| crystal | space group | system | theory | remark | result | experimental value |
|---|---|---|---|---|---|---|
| La3Au3Bi4 | I-43d | - | r2SCAN + SOC | The undoped crystal's own electrons and holes change the coefficient by 10 μV/K or more up to 10¹⁸ per cm³ at 300 K, up to 10²⁰ at 600 K and up to 10²⁰ at 900 K, and the second set's often at heavier doping and lower temperature too. Those values, of which some even have their sign reversed, hang on the gap, and on giving electrons and holes the same relaxation time. r2SCAN usually makes a gap too narrow. HSE06 gives these bands a gap of 0.49 eV | intrinsic S at 300 K -475 μV/K; intrinsic S at 600 K -269 μV/K; intrinsic S at 900 K -186 μV/K | - |
| monolayer WSe2 contacted by VN (100) | - | - | r2SCAN+rVV10 | - | work per unit area to rigidly separate the interface 0.573 J/m²; interfacial separation d_int 3.00 Å; contact work function 3.79 eV; vacuum level shift on adding the 2D layer 0.151 eV | - |
| CuNiTe3 | Cmc21 | - | r2SCAN | - | N(EF) including spin-orbit coupling 0.48 per eV per atom | - |
| 4H-SiC | P63mc | S on C's site next to interstitial H | r2SCAN | - | complex binding energy (> 0 is attractive) for S_C^+2 + H_i^-1 ⇌ (S_C–H_i)^+1 1.64 eV | - |
| Ag6Au2Al | C2/m | - | r2SCAN | - | plasma energy ħω_p 6.85 eV; rms Fermi velocity ⟨v_F²⟩^(1/2) 11.0 ×10⁵ m/s; ρλ 12.2 ×10⁻¹⁶ Ω m²; lowest free-carrier plasma energy 6.62 eV; plasma frequency along the direction where it is highest 6.97 eV; product of resistivity and electron mean free path along the most favourable axis 10.9 ×10⁻¹⁶ Ω m² | - |
| Ag5PO4 | I-4 | - | r2SCAN+rVV10 | - | volume 14.2 Å3/atom | - |
| C12H10Br2N2Zn | P-1 | - | r2SCAN+rVV10 | - | E_f -0.12 eV atom⁻¹ | - |
| α-Ti3AlC2 (0001)/cubic Li2Se (111) | - | - | r2SCAN+rVV10 | this method failed a lab check: work of separation | work of separation 0.86 J/m² | - |
| Ca(BF4)3 | P63/m | - | r2SCAN | - | spontaneous magnetization 0.058 T; spin polarization at EF -100 % | - |
| Ag5Au2Ge | Pbam | - | r2SCAN | - | Re(ε) at 633 nm -16; absorptive part ε2 of the complex permittivity for 633 nm light 14 | - |
| Ag2GaBS4 | I-4 | - | PBEsol | - | E_f -0.42 eV atom⁻¹ | - |
| CuAu-ordered GaAs0.5P0.5 | P-4m2 | - | GW (G0W0@r2SCAN) | - | theoretical min. direct gap 2.08 eV; Z factor at the valence band edge 0.78; quasiparticle renormalization factor Z at the CBM 0.80; theoretical band gap with SOC 1.97 eV; theoretical spin-orbit-corrected direct band-gap energy 2.01 eV | GaAs0.5P0.5 (alloy, F-43m): smallest direct gap 2.04 eV (polycrystal, 1e+17 carriers per cm³, 300 K, electroreflectance), band gap 2.05 eV |
| TlCuTeSe3 | Cmcm | - | r2SCAN+rVV10 | - | ε2 at 3 eV excluding the intraband (Drude) term 14; ε2 at 5 eV excluding the intraband (Drude) term 6.0 | - |
| ordered Mg0.75Zn0.25Zr3 | P4/mmm | - | r2SCAN | - | volume 22.0 Å3/atom | - |
| Ti5Si2P | I4/mcm | - | r2SCAN | - | E_f -0.90 eV atom⁻¹ | - |
| Ge/GaAs0.375P0.375Sb0.25 on GaAs(110) | - | - | HSE06 + SOC | - | VBO (Ge − GaAs0.375P0.375Sb0.25) 0.378 eV; theoretical Eg(Ge) 0.711 eV; theoretical Eg(GaAs0.375P0.375Sb0.25) 1.33 eV | - |